## SrCu<sub>8</sub>As<sub>4</sub> in I4/m, tetragonal
r2SCAN results
main component V<sub>zz</sub> of the EFG tensor at Sr: -0.03 ×10²¹ V/m²
main component V<sub>zz</sub> of the EFG tensor at As: -4.05 ×10²¹ V/m²
η of the EFG at As: 0.23
modulus of the arsenic nuclear quadrupole coupling e²Qq/h: 30.5 MHz
highest zero-field quadrupole resonance frequency of the As nuclei: 15.4 MHz

## AgP<sub>15</sub> in P-1, triclinic, (1-11) slab, outermost layer 3 P, subsurface 3 P and 3 P, from the bulk band edges
r2SCAN+rVV10 results
CBM depth below vacuum: 4.18 eV

## Y<sub>2</sub>AlN<sub>3</sub> in Immm, orthorhombic, biaxial ε<sub>∥</sub> = +0.8%, (010) plane
PET-OMat-S (machine-learned potential) results
V/N: 13.0 A^3/atom

## MgAl<sub>2</sub>SiAs<sub>4</sub> in I-42m, tetragonal, temperature: 300
r2SCAN results
c-axis lattice thermal conductivity at 300 K from the Boltzmann transport equation with r2SCAN: 37.26 W/(m·K)

## Mg<sub>3</sub>MnAu<sub>6</sub> in P2<sub>1</sub>/m, monoclinic
r2SCAN results
D(E<sub>F</sub>): 0.32 per eV per atom

## CuGa<sub>4</sub>Al in I4/mcm, tetragonal
r2SCAN results
remark: metallic, and in good metals electrons carry most of the heat
Pugh's ratio B/G: 2.35
longitudinal sound velocity v<sub>L</sub>: 4.51 km s⁻¹
speed of sound (transverse waves): 2.35 km s⁻¹
average acoustic velocity: 2.63 km s⁻¹
θ<sub>Debye</sub>: 308 K
minimum phonon thermal conductivity: 0.79 W/(m·K)

## La3YO in Pm-3m
mBEEF results
V/N: 27.7 A^3/atom

## SnZr2S3Se3 in P3m1
rVV10 results
elastic constant C<sub>13</sub>: 12.41 GPa
elastic constant C<sub>33</sub>: 39.77 GPa
elastic constant C<sub>44</sub>: 8.97 GPa
ν<sub>VRH</sub>: 0.257

## Hf<sub>3</sub>S in Cmcm, orthorhombic
r2SCAN results
σ<sub>abs</sub>/V for a small spherical nanoparticle in water at λ = 400–700 nm: 13 μm²/μm³
σ<sub>abs</sub>/V for a small spherical nanoparticle in water at λ = 700–1350 nm: 4.5 μm²/μm³

## ruthenarsenite (ruthenium monoarsenide), (011) slab
r2SCAN results
surface energy: 1.13 J m⁻²

## HgP<sub>2</sub> in P6<sub>3</sub>/mmc, hexagonal, electron carriers
r2SCAN with spin–orbit coupling results
remark: The undoped crystal's own electrons and holes change the coefficient by 10 μV/K or more up to 10¹⁹ per cm³ at 600 K and up to 10¹⁹ at 900 K, and the second set's often at heavier doping and lower temperature too. Those values hang on the gap, and on giving electrons and holes the same relaxation time. r2SCAN usually makes a gap too narrow. HSE06 gives these bands a gap of 0.27 eV
maximum S²σ/τ at 300 K: 29 ×10¹⁰ W/(m K² s)
maximum S²σ/τ at 600 K: 76 ×10¹⁰ W/(m K² s)
maximum S²σ/τ at 900 K: 130 ×10¹⁰ W/(m K² s)

## Sr<sub>3</sub>GeO(010)/trigonal silica(01-11)
r2SCAN+rVV10 with HSE06 band edges results
valence-band offset (film minus the substrate): 6.32 eV
conduction-band offset (film minus the substrate): -0.891 eV